La₂Zr₂O₅S₂ [#139], temp. 600 K; r2SCAN meta-GGA; percentage ratio of third-order to harmonic forces under classical thermal sampling 21; four-phonon share of heat-carrying phonon scattering in per cent 10; Wigner coherence term as a percentage of total κL 10
La₂SiO₅ [#15], temp. 600 K; r2SCAN meta-GGA; percentage ratio of third-order to harmonic forces under classical thermal sampling 20; four-phonon share of heat-carrying phonon scattering in per cent 28; Wigner coherence term as a percentage of total κL 58
Ba2HfTe2S2 [I4/mmm], at 600 K; r2SCAN+rVV10; percentage ratio of third-order to harmonic forces under classical thermal sampling 25; four-phonon share of heat-carrying phonon scattering in per cent 17; Wigner coherence term as a percentage of total κL 12
ErFeO₃ orthoferrite, temp. 600 K; r2SCAN+U; percentage ratio of third-order to harmonic forces under classical thermal sampling 20; four-phonon share of heat-carrying phonon scattering in per cent 18; Wigner coherence term as a percentage of total κL 25
Cu₂FeSiSe₄ [#121], temp. 600 K; r2SCAN meta-GGA; percentage ratio of third-order to harmonic forces under classical thermal sampling 29; four-phonon share of heat-carrying phonon scattering in per cent 25; Wigner coherence term as a percentage of total κL 6
Ge₃O₄ [#55], temp. 300 K; r2SCAN meta-GGA; percentage ratio of third-order to harmonic forces under classical thermal sampling 15; four-phonon share of heat-carrying phonon scattering in per cent 4; Wigner coherence term as a percentage of total κL 3
Rb₂Ni(H₂P₂O₇)₂·2H₂O [#2], temp. 300 K; r2SCAN+U; percentage ratio of third-order to harmonic forces under classical thermal sampling 16
Ca3Mn2O7 [Cmc21], at 600 K; r2SCAN+U; percentage ratio of third-order to harmonic forces under classical thermal sampling 20; four-phonon share of heat-carrying phonon scattering in per cent 15; Wigner coherence term as a percentage of total κL 36
InAl₃Te₄ [#186], temp. 300 K; r2SCAN+rVV10; percentage ratio of third-order to harmonic forces under classical thermal sampling 18; four-phonon share of heat-carrying phonon scattering in per cent 14; Wigner coherence term as a percentage of total κL 0.00
CaCrO(PO₄) [#15], temp. 300 K; r2SCAN+U; percentage ratio of third-order to harmonic forces under classical thermal sampling 13; four-phonon share of heat-carrying phonon scattering in per cent 13; Wigner coherence term as a percentage of total κL 13
InV₂O₆ [#2], temp. 600 K; r2SCAN+U; percentage ratio of third-order to harmonic forces under classical thermal sampling 21; four-phonon share of heat-carrying phonon scattering in per cent 11; Wigner coherence term as a percentage of total κL 31
Ta₂Co₂AlSb [#122], temp. 600 K; r2SCAN meta-GGA; percentage ratio of third-order to harmonic forces under classical thermal sampling 15; four-phonon share of heat-carrying phonon scattering in per cent 3; Wigner coherence term as a percentage of total κL 3
TbMoO₄Cl [#12], temp. 300 K; r2SCAN meta-GGA; percentage ratio of third-order to harmonic forces under classical thermal sampling 14; four-phonon share of heat-carrying phonon scattering in per cent 21; Wigner coherence term as a percentage of total κL 16
SnGeVO6 [P42nm], at 300 K; r2SCAN+U; percentage ratio of third-order to harmonic forces under classical thermal sampling 12; four-phonon share of heat-carrying phonon scattering in per cent 3; Wigner coherence term as a percentage of total κL 3
Ba₂SrB₂S₆ [#12], temp. 300 K; r2SCAN+rVV10; percentage ratio of third-order to harmonic forces under classical thermal sampling 18; four-phonon share of heat-carrying phonon scattering in per cent 15; Wigner coherence term as a percentage of total κL 16
BaSb₂B₄O₁₂ [#15], temp. 300 K; r2SCAN meta-GGA; percentage ratio of third-order to harmonic forces under classical thermal sampling 13; four-phonon share of heat-carrying phonon scattering in per cent 14; Wigner coherence term as a percentage of total κL 13
ThFeAsN [#129], temp. 600 K; r2SCAN meta-GGA; percentage ratio of third-order to harmonic forces under classical thermal sampling 21; four-phonon share of heat-carrying phonon scattering in per cent 20; Wigner coherence term as a percentage of total κL 2
InSbO₄ [#65], temp. 600 K; r2SCAN meta-GGA; percentage ratio of third-order to harmonic forces under classical thermal sampling 19; four-phonon share of heat-carrying phonon scattering in per cent 13; Wigner coherence term as a percentage of total κL 3
scheelite ThGeO₄, temp. 300 K; r2SCAN meta-GGA; percentage ratio of third-order to harmonic forces under classical thermal sampling 14; four-phonon share of heat-carrying phonon scattering in per cent 3; Wigner coherence term as a percentage of total κL 3
CaMg₃O₄ [#47], temp. 300 K; r2SCAN meta-GGA; percentage ratio of third-order to harmonic forces under classical thermal sampling 13; four-phonon share of heat-carrying phonon scattering in per cent 16; Wigner coherence term as a percentage of total κL 6
Sr₂CaBi₂ [#164], temp. 600 K; r2SCAN+rVV10; percentage ratio of third-order to harmonic forces under classical thermal sampling 28; four-phonon share of heat-carrying phonon scattering in per cent 18; Wigner coherence term as a percentage of total κL 19
La₂MnAgAs₂O₂ [#115], temp. 600 K; r2SCAN meta-GGA; percentage ratio of third-order to harmonic forces under classical thermal sampling 26; four-phonon share of heat-carrying phonon scattering in per cent 14; Wigner coherence term as a percentage of total κL 9
NaFe(SO₄)₂ [#12], temp. 300 K; r2SCAN+U; percentage ratio of third-order to harmonic forces under classical thermal sampling 13
SrAu₂S₄ [#88], temp. 600 K; r2SCAN meta-GGA; percentage ratio of third-order to harmonic forces under classical thermal sampling 24; four-phonon share of heat-carrying phonon scattering in per cent 14; Wigner coherence term as a percentage of total κL 4
Zn₂SiSe₄ [#121], temp. 300 K; r2SCAN meta-GGA; percentage ratio of third-order to harmonic forces under classical thermal sampling 17; four-phonon share of heat-carrying phonon scattering in per cent 9; Wigner coherence term as a percentage of total κL 1
Ba₃Bi₂FeO₉ [#164], temp. 300 K; r2SCAN+U; percentage ratio of third-order to harmonic forces under classical thermal sampling 18; four-phonon share of heat-carrying phonon scattering in per cent 18; Wigner coherence term as a percentage of total κL 27
Pb₄ZrTi₃O₁₂ [#107], temp. 300 K; r2SCAN meta-GGA; percentage ratio of third-order to harmonic forces under classical thermal sampling 14; four-phonon share of heat-carrying phonon scattering in per cent 25
Sr₆N₂Te₃ [#139], temp. 300 K; r2SCAN+rVV10; percentage ratio of third-order to harmonic forces under classical thermal sampling 18; four-phonon share of heat-carrying phonon scattering in per cent 11; Wigner coherence term as a percentage of total κL 7
CuIn₅Te₈ [#111], temp. 600 K; r2SCAN+rVV10; percentage ratio of third-order to harmonic forces under classical thermal sampling 29; four-phonon share of heat-carrying phonon scattering in per cent 22; Wigner coherence term as a percentage of total κL 11
Ca₁₀(AsO₄)₆Se [#147], temp. 300 K; r2SCAN meta-GGA; percentage ratio of third-order to harmonic forces under classical thermal sampling 15; four-phonon share of heat-carrying phonon scattering in per cent 18; Wigner coherence term as a percentage of total κL 45
In2AlAsSe3 [Cm], at 300 K; r2SCAN+rVV10; percentage ratio of third-order to harmonic forces under classical thermal sampling 18; four-phonon share of heat-carrying phonon scattering in per cent 18; Wigner coherence term as a percentage of total κL 1
Pd₂SnO₆ [#12], temp. 300 K; r2SCAN+rVV10; percentage ratio of third-order to harmonic forces under classical thermal sampling 13; four-phonon share of heat-carrying phonon scattering in per cent 5; Wigner coherence term as a percentage of total κL 0.00